Simulation summary

- In₂MnZr₂S₆ (C2/m): GGA-PBEsol (remark: not the ground state) unit-cell volume (22 atoms) 495.3 Å³
- MoO3 (Cmcm): DFT-LDA unit cell volume (Z = 4) 190.8 Å³
- Cu₃MnVSb₄ (P6₃/mmc): GGA-PBE conventional cell volume 329.4 Å³, number of formula units Z 2, volume per atom 18.30 Å³
- NaBO₂ (R3̄c): LAK unit cell volume (hexagonal axes, 72 atoms) 762.5 Å³, volume per atom 10.59 Å³
- TaGa3 (P6/mmm): r²SCAN volume of the unit cell 63.60 Å³, number of atoms in the cell 4
- Hg4S2SeTe (P3m1): r²SCAN volume of the conventional unit cell 233.3 Å³, number of formula units Z 1, volume per atom 29.16 Å³
- Rb4GaVF12 (P-3m1): PET-MAD-S 1.6 (machine-learned potential) cell volume V 296.1 Å³, number of formula units Z 1, volume per atom 16.45 Å³
- ordered Sr₀.₅Ca₀.₅WO₄ (I4̄): r²SCAN cell volume V 332.1 Å³, number of atoms in the cell 24
- marcasite RuP₂: AM05 cell volume 85.19 Å³, number of formula units Z 2
- ordered NdIn₀.₅Al₀.₅ (P4/mmm): GGA-PBEsol unit cell volume 103.9 Å³, number of atoms in the cell 4
- CuAgHgSnTe₄ (I4̄): SevenNet-0 (machine-learned potential) conventional cell volume 527.7 Å³, number of atoms in the cell 16
- ordered KNa₀.₅Li₀.₅S₀.₅Se₀.₅ (Pmm2): GGA-PBEsol unit cell volume 148.8 Å³, number of atoms in the cell 6, volume per atom 24.80 Å³
- KSnH (P2₁/m): GGA-PBEsol unit cell volume (Z = 2) 158.2 Å³, volume per atom 26.37 Å³
- IrO₂(OH) (C2/c): r²SCAN conventional cell volume (20 atoms) 177.8 Å³, volume per atom 8.890 Å³
- Ti₂NbVO₈ (Cmm2): MACE-MPA-0 (machine-learned potential) unit-cell volume (24 atoms) 269.8 Å³
- InGa₅As₆ (P31m): SCAN+rVV10 cell volume (12 atoms) 280.2 Å³, volume per atom 23.35 Å³
- Hf₃N₄ (R3̄m): GGA-PBEsol unit cell volume (hexagonal axes) 247.5 Å³, number of formula units Z 3, volume per atom 11.78 Å³
- NaAuS (Cmcm): r²SCAN+rVV10 conventional cell volume 268.1 Å³, number of formula units Z 4
- ordered Ba₀.₅Sr₀.₅ZrO₃ (Amm2): r²SCAN conventional cell volume (20 atoms) 291.4 Å³
- diamond cubic Si (Fd-3m): GFN1-xTB (tight binding) conventional cell volume (8 atoms) 175.9 Å³
- SmLa3Ni4Si4 (P4mm): GGA-PBE volume of the unit cell (Z = 1) 236.4 Å³
- cotunnite-type ZrO2 (Pnma): r²SCAN cell volume V 121.4 Å³, number of atoms in the cell 12
- B2 YIn (Pm3̄m): DFT-LDA volume of the conventional unit cell (Z = 1) 48.91 Å³, volume per atom 24.46 Å³
- Na₂CuN (Pbcm): HSE unit cell volume (16 atoms) 246.4 Å³